Simulation summary

r2SCAN+U predicts that tetragonal BiCrSnO6 [P4_2nm] has an electron DOS effective mass of 0.31 m₀, an effective density of states for electrons at T = 300 K of 4.4e+18 cm^-3, an energy of the next same-spin conduction band above the lowest conduction band of 0.46 eV, an effective mass (holes) of 12 m₀, a hole density-of-states effective mass of 11 m₀ and an effective valence band density of states (300 K) of 9.5e+20 cm^-3.
r2SCAN+rVV10 gives monoclinic BiMgSe2I [C2/m] an electron DOS effective mass of 0.81 m₀, an effective density of states for electrons at T = 300 K of 1.8e+19 cm^-3, a gap to the next-higher conduction band of 0.42 eV, an effective mass (holes) of 0.94 m₀, a hole density-of-states effective mass of 3.4 m₀ and an effective valence band density of states (300 K) of 1.6e+20 cm^-3.